W2MoTe2Se4 in P3m1 by r2SCAN+rVV10 -> calculated density 8.34 g/cm3
Cd2PbS2Te in P3m1, on the lattice of Cd2HgS2Te by HSE06 -> calculated bandgap 1.37 eV
MgCdS2 in I41/amd by HSE06 -> calculated bandgap 1.84 eV
Lu₂Si₂O₇ in P4₃2₁2, no. 96, 600 K by r²SCAN -> frequency below which phonons contribute 50% of κL 64 cm⁻¹, frequency below which phonons contribute 90% of κL 131 cm⁻¹